r2SCAN gives Hf6RuSn2 (P-62m) an elastic tensor component C<sub>11</sub> of 195 GPa, an elastic tensor component C<sub>12</sub> of 101 GPa, an elastic tensor component C<sub>13</sub> of 97.5 GPa, an elastic tensor component C<sub>33</sub> of 168 GPa and an elastic tensor component C<sub>44</sub> of 88.2 GPa. r²SCAN+U gives FeV<sub>6</sub>Sb<sub>3</sub>O<sub>24</sub> (No. 146) an elastic tensor component C<sub>11</sub> of 75.9 GPa, an elastic tensor component C<sub>12</sub> of -0.7 GPa, an elastic tensor component C<sub>13</sub> of 23.9 GPa, an elastic tensor component C<sub>33</sub> of 58.3 GPa, an elastic tensor component C<sub>44</sub> of 28.7 GPa and an elastic tensor component C<sub>14</sub> of -3.7 GPa. r²SCAN+rVV10 gives C4H12N2NiO6S2 (P21/c) an elastic tensor component C<sub>44</sub> of 15.9 GPa, an elastic tensor component C<sub>55</sub> of 20.3 GPa, an elastic tensor component C<sub>66</sub> of 17.5 GPa, an elastic tensor component C<sub>15</sub> of 4.4 GPa, an elastic tensor component C<sub>25</sub> of 4.7 GPa and an elastic tensor component C<sub>35</sub> of 6.6 GPa. r²SCAN+rVV10 gives Cs<sub>3</sub>CdCl<sub>5</sub> (No. 140) an elastic tensor component C<sub>11</sub> of 23.6 GPa, an elastic tensor component C<sub>12</sub> of 9.1 GPa, an elastic tensor component C<sub>13</sub> of 13.0 GPa, an elastic tensor component C<sub>33</sub> of 24.2 GPa, an elastic tensor component C<sub>44</sub> of 11.8 GPa and an elastic tensor component C<sub>66</sub> of 9.2 GPa. r²SCAN+U and HSE06 gives C-type FeP<sub>3</sub>O<sub>9</sub> an elastic tensor component C<sub>46</sub> of 0.8 GPa. r2SCAN gives Ag<sub>2</sub>CuAuF<sub>6</sub> (No. 2) an elastic tensor component C<sub>44</sub> of 9.6 GPa, an elastic tensor component C<sub>55</sub> of 26.6 GPa, an elastic tensor component C<sub>66</sub> of 26.3 GPa, an elastic tensor component C<sub>14</sub> of -1.9 GPa, an elastic tensor component C<sub>15</sub> of 23.2 GPa and an elastic tensor component C<sub>16</sub> of 17.2 GPa. r2SCAN gives NbRu<sub>2</sub>Pt (No. 123) an elastic tensor component C<sub>11</sub> of 470 GPa, an elastic tensor component C<sub>12</sub> of 186 GPa, an elastic tensor component C<sub>13</sub> of 221 GPa, an elastic tensor component C<sub>33</sub> of 425 GPa, an elastic tensor component C<sub>44</sub> of 222 GPa and an elastic tensor component C<sub>66</sub> of 203 GPa. r²SCAN+U predicts that Cu<sub>2</sub>NiF<sub>9</sub> (No. 5) has an elastic tensor component C<sub>44</sub> of 68.1 GPa, an elastic tensor component C<sub>55</sub> of 89.4 GPa, an elastic tensor component C<sub>66</sub> of 49.1 GPa, an elastic tensor component C<sub>15</sub> of 33.5 GPa, an elastic tensor component C<sub>25</sub> of -41.8 GPa and an elastic tensor component C<sub>35</sub> of -2.3 GPa. r²SCAN+U gives TaV<sub>2</sub>O<sub>6</sub> (No. 1) an elastic tensor component C<sub>44</sub> of 98.8 GPa, an elastic tensor component C<sub>55</sub> of 84.8 GPa, an elastic tensor component C<sub>66</sub> of 48.1 GPa, an elastic tensor component C<sub>14</sub> of 14.5 GPa, an elastic tensor component C<sub>15</sub> of 20.3 GPa and an elastic tensor component C<sub>16</sub> of -0.6 GPa. r²SCAN+U predicts that ZnNi<sub>2</sub>IrO<sub>6</sub> (No. 146) has an elastic tensor component C<sub>11</sub> of 278 GPa, an elastic tensor component C<sub>12</sub> of 140 GPa, an elastic tensor component C<sub>13</sub> of 115 GPa, an elastic tensor component C<sub>33</sub> of 245 GPa, an elastic tensor component C<sub>44</sub> of 57.7 GPa and an elastic tensor component C<sub>14</sub> of 18.4 GPa. r2SCAN predicts that La<sub>5</sub>Ta<sub>2</sub>O<sub>12</sub> (No. 12) has an elastic tensor component C<sub>11</sub> of 240 GPa, an elastic tensor component C<sub>12</sub> of 96.0 GPa, an elastic tensor component C<sub>13</sub> of 109 GPa, an elastic tensor component C<sub>22</sub> of 232 GPa, an elastic tensor component C<sub>23</sub> of 95.4 GPa and an elastic tensor component C<sub>33</sub> of 208 GPa. r²SCAN+U predicts that CaVP<sub>2</sub>O<sub>7</sub> (No. 2) has an elastic tensor component C<sub>24</sub> of -4.6 GPa, an elastic tensor component C<sub>25</sub> of 4.2 GPa, an elastic tensor component C<sub>26</sub> of 30.7 GPa, an elastic tensor component C<sub>34</sub> of 2.8 GPa, an elastic tensor component C<sub>35</sub> of -14.0 GPa and an elastic tensor component C<sub>36</sub> of -8.4 GPa.